Simulation summary

Ca2Y2Se5 (P-3m1) (element: Se) was studied in r2SCAN+rVV10, where its surface selenium vacancy formation energy equals 4.37 eV.
Within r2SCAN+rVV10, GaZrSe3 (P-3m1) (element: Se) is found to have a surface selenium vacancy formation energy of 3.38 eV.